formula, symmetry, case, method, result
ordered Cu3Ta0.5Nb0.5S4, P-4m2, T = 300 K, DFT (r2SCAN), lattice thermal conductivity along the a axis 4.0 W/m·K; κL along b 4.0 W/m·K; LTC along the c-axis 4.1 W/m·K
BiLiF6, R-3, T = 300 K, DFT (r2SCAN), lattice contribution to the thermal conductivity 1.8 W/m·K; κL (isotopically pure) 1.8 W/m·K; phonon thermal conductivity κph in grains of size 100 nm 1.5 W/m·K; lattice thermal diffusivity (D_lat) 0.69 mm²/s; ρc_v 2.63 MJ/(m³ K); heat-capacity-weighted anharmonic linewidth (% of frequency) 6.4
TaPrNaKO5, P4/nmm, T = 300 K, DFT (r2SCAN), lattice contribution to the thermal conductivity 2.7 W/m·K; κL (isotopically pure) 2.7 W/m·K; phonon thermal conductivity κph in grains of size 100 nm 2.0 W/m·K; lattice thermal diffusivity (D_lat) 1.2 mm²/s; ρc_v 2.20 MJ/(m³ K); heat-capacity-weighted anharmonic linewidth (% of frequency) 3.9
ScY3O6, Ia-3, T = 300 K, DFT (r2SCAN), lattice contribution to the thermal conductivity 8.9 W/m·K; κL (isotopically pure) 8.9 W/m·K; phonon thermal conductivity κph in grains of size 100 nm 5.2 W/m·K; lattice thermal diffusivity (D_lat) 3.8 mm²/s; ρc_v 2.34 MJ/(m³ K); heat-capacity-weighted anharmonic linewidth (% of frequency) 1.7
MgCdZn2Te4, I-42m, at 300 K, r2SCAN+rVV10, lattice thermal conductivity along the a axis 6.5 W/m·K; κL along b 6.5 W/m·K; LTC along the c-axis 5.8 W/m·K
Mg6Sn2Ge, Immm, at 300 K, DFT (r2SCAN), lattice contribution to the thermal conductivity 5.3 W/m·K; κL (isotopically pure) 5.5 W/m·K; phonon thermal conductivity κph in grains of size 100 nm 3.4 W/m·K; lattice thermal diffusivity (D_lat) 3.3 mm²/s; ρc_v 1.60 MJ/(m³ K); heat-capacity-weighted anharmonic linewidth (% of frequency) 1.3
ordered CaSe0.75S0.25, P4/mmm, T = 300 K, r2SCAN+rVV10, lattice thermal conductivity along the a axis 14 W/m·K; κL along b 14 W/m·K; LTC along the c-axis 10 W/m·K
CrInZnS4, Imma, T = 300 K, DFT (r2SCAN), lattice contribution to the thermal conductivity 8.2 W/m·K; κL (isotopically pure) 8.2 W/m·K; phonon thermal conductivity κph in grains of size 100 nm 3.6 W/m·K; lattice thermal diffusivity (D_lat) 4.3 mm²/s; ρc_v 1.89 MJ/(m³ K); heat-capacity-weighted anharmonic linewidth (% of frequency) 1.4
LaAlTeO6, P-31c, at 300 K, DFT (r2SCAN), lattice thermal conductivity along the a axis 8.5 W/m·K; κL along b 8.5 W/m·K; LTC along the c-axis 6.2 W/m·K
SnMgNa2, P6_3/mmc, T = 300 K, DFT (r2SCAN), lattice thermal conductivity along the a axis 2.9 W/m·K; κL along b 2.9 W/m·K; LTC along the c-axis 1.5 W/m·K
TaRbCl6, C2/c, T = 300 K, r2SCAN+rVV10, lattice thermal conductivity along the a axis 0.48 W/m·K; κL along b 0.42 W/m·K; LTC along the c-axis 0.44 W/m·K
rhombohedral DyOF, -, T = 600 K, DFT (r2SCAN), lattice thermal conductivity along the a axis 3.9 W/m·K; κL along b 3.9 W/m·K; LTC along the c-axis 2.7 W/m·K
NdSBr, P21/c, at 300 K, r2SCAN+rVV10, lattice thermal conductivity along the a axis 1.5 W/m·K; κL along b 2.4 W/m·K; LTC along the c-axis 2.1 W/m·K
SnNd2S5, Pbam, T = 600 K, DFT (r2SCAN), lattice contribution to the thermal conductivity 1.4 W/m·K; κL (isotopically pure) 1.5 W/m·K; phonon thermal conductivity κph in grains of size 100 nm 1.3 W/m·K; lattice thermal diffusivity (D_lat) 0.79 mm²/s; ρc_v 1.83 MJ/(m³ K); heat-capacity-weighted anharmonic linewidth (% of frequency) 4.7
Ta2Sm2O7Cl2, C2/m, T = 300 K, DFT (r2SCAN), lattice contribution to the thermal conductivity 5.8 W/m·K; κL (isotopically pure) 5.8 W/m·K; phonon thermal conductivity κph in grains of size 100 nm 4.2 W/m·K; lattice thermal diffusivity (D_lat) 2.5 mm²/s; ρc_v 2.31 MJ/(m³ K); heat-capacity-weighted anharmonic linewidth (% of frequency) 1.8
RuBaCl6, C2/c, T = 300 K, r2SCAN+rVV10, lattice contribution to the thermal conductivity 0.98 W/m·K; κL (isotopically pure) 0.98 W/m·K; phonon thermal conductivity κph in grains of size 100 nm 0.76 W/m·K; lattice thermal diffusivity (D_lat) 0.67 mm²/s; ρc_v 1.46 MJ/(m³ K); heat-capacity-weighted anharmonic linewidth (% of frequency) 3.8
SrV2O10P2, Fdd2, T = 300 K, r2SCAN+U, lattice contribution to the thermal conductivity 4.3 W/m·K; κL (isotopically pure) 4.3 W/m·K; phonon thermal conductivity κph in grains of size 100 nm 3.1 W/m·K; lattice thermal diffusivity (D_lat) 1.8 mm²/s; ρc_v 2.41 MJ/(m³ K); heat-capacity-weighted anharmonic linewidth (% of frequency) 1.5
MgMnSi2O6, C2/c, at 300 K, r2SCAN+U, lattice contribution to the thermal conductivity 4.5 W/m·K; κL (isotopically pure) 4.5 W/m·K; phonon thermal conductivity κph in grains of size 100 nm 3.6 W/m·K; lattice thermal diffusivity (D_lat) 1.8 mm²/s; ρc_v 2.42 MJ/(m³ K); heat-capacity-weighted anharmonic linewidth (% of frequency) 2.4
Nd3AgSiS7, P63, at 300 K, DFT (r2SCAN), lattice contribution to the thermal conductivity 2.2 W/m·K; κL (isotopically pure) 2.3 W/m·K; phonon thermal conductivity κph in grains of size 100 nm 1.6 W/m·K; lattice thermal diffusivity (D_lat) 1.3 mm²/s; ρc_v 1.68 MJ/(m³ K); heat-capacity-weighted anharmonic linewidth (% of frequency) 1.9
Mn(CO3)2, P21/c, at 600 K, r2SCAN+U, lattice thermal conductivity along the a axis 5.8 W/m·K; κL along b 1.8 W/m·K; LTC along the c-axis 4.3 W/m·K
TaZrBiO6, P-31c, T = 300 K, DFT (r2SCAN), lattice contribution to the thermal conductivity 1.5 W/m·K; κL (isotopically pure) 1.5 W/m·K; phonon thermal conductivity κph in grains of size 100 nm 1.5 W/m·K; lattice thermal diffusivity (D_lat) 0.64 mm²/s; ρc_v 2.37 MJ/(m³ K); heat-capacity-weighted anharmonic linewidth (% of frequency) 6.3
Mg2Ni3O8, C2/m, at 600 K, r2SCAN+U, lattice contribution to the thermal conductivity 11 W/m·K; κL (isotopically pure) 11 W/m·K; phonon thermal conductivity κph in grains of size 100 nm 8.0 W/m·K; lattice thermal diffusivity (D_lat) 2.8 mm²/s; ρc_v 3.88 MJ/(m³ K); heat-capacity-weighted anharmonic linewidth (% of frequency) 1.8
alpha-BiBr, C2/m, T = 300 K, r2SCAN+rVV10, lattice contribution to the thermal conductivity 0.78 W/m·K; κL (isotopically pure) 0.78 W/m·K; phonon thermal conductivity κph in grains of size 100 nm 0.68 W/m·K; lattice thermal diffusivity (D_lat) 0.66 mm²/s; ρc_v 1.18 MJ/(m³ K); heat-capacity-weighted anharmonic linewidth (% of frequency) 3.1
double perovskite WMnCa2O6, -, T = 600 K, r2SCAN+U, lattice contribution to the thermal conductivity 2.2 W/m·K; κL (isotopically pure) 2.2 W/m·K; phonon thermal conductivity κph in grains of size 100 nm 2.0 W/m·K; lattice thermal diffusivity (D_lat) 0.67 mm²/s; ρc_v 3.22 MJ/(m³ K); heat-capacity-weighted anharmonic linewidth (% of frequency) 6.6